Calculated properties

formula & space group & theory & onset of direct absorption at 1 per μm [eV] & calculated onset above band gap [eV] & onset of direct absorption at 10 per μm [eV] & direct absorption at 589 nm [per μm] & efficiency of an ideal solar cell 0.5 μm thick by direct absorption [%] \\
\hline
C9H12O4 & P1 & r2SCAN+rVV10 shifted to the HSE06 gap & 4.55 & 0.00 & 4.70 & 0.00 & 0.0 \\